Simulation summary

Formula  Space group  System  Method  Remark  Surface energy [J/m2]
Y2Co3Si5  Ibam, #72  (0 2 1) surface, Y2Co3Si5 termination above Y2Co3Si5  r²SCAN  -  1.77
V2SiO4  Pnma, #62  (1 1 0) surface, 2 O termination above SiO  r²SCAN+U  -  1.86
Ga3TcN4  Pmn2_1, #31  (0 1 0) surface  r²SCAN  -  1.09
LaScP  I4/mmm, #139  (1 0 0) surface, 4.2 Å film  HSE  doubtful: it includes the strain energy of another functional's geometry  0.98
HfAl  P4/mmm, #123  (0 0 1) surface  r²SCAN  -  2.16
Ti3GeN2  P63/mmc  (10-12) surface  r²SCAN  -  1.77
NbBO4  I41/amd  (110) surface, ending in 2 O over NbB  r²SCAN  -  1.55
Ba6Zn2Ta3WO18  I4/mmm  (001) surface  r²SCAN  -  1.05
K2TeS3  P-3  (01-12) surface  r²SCAN+rVV10  -  0.32
Mn5Fe  Cmmm  (100) surface  r²SCAN  -  1.77
Ba2ScWO5N  I4mm, #107  (1 0 0) surface  r²SCAN  -  1.31
Sc4ZrAg5  P4/mmm, #123  (1 1 0) surface, 7.1 Å film  PET-OMat-S (machine-learned potential)  -  1.06
In4GeS3  I4/mmm, #139  (1 0 0) surface, In4GeS3 termination above In4GeS3  r²SCAN  -  0.33
Mn2Ni8Ga4AlSi  R-3m  (11-20) surface  r²SCAN  -  1.48
double perovskite Ba2SmSbO6  -  (2 1 0) surface  r²SCAN+rVV10  -  1.52
KLi3SiO4  I4/m  (100) surface  r²SCAN  -  0.87
potassium triniobate (KNb3O8)  Cmcm, #63  (0 1 0) surface, K termination above 2 O  r²SCAN  -  0.23
KBiP2S6  P21  (100) surface, ending in S over S  r²SCAN  -  0.19
ZrCo2Al  Fm-3m  (110) surface, 6.4 Å film  GGA-PBEsol  -  2.12
TiNiIr2  P4/mmm  (111) surface, no spin  r²SCAN  -  2.61
Hg10GeTcSe4S8  P1, #1  (1 0 -1) surface  r²SCAN+rVV10  -  0.34
diphosphorus trisulfide (P2S3)  P2_1/c, #14  (0 1 0) surface  r²SCAN+rVV10  -  0.14
RbMnF4·H2O  C2/c  (101) surface, ending in H (out of FH) over Rb, F (out of FH) and O  r²SCAN+U  -  0.38
BaAg9  P-31m, #162  (0001) surface  r²SCAN  -  0.59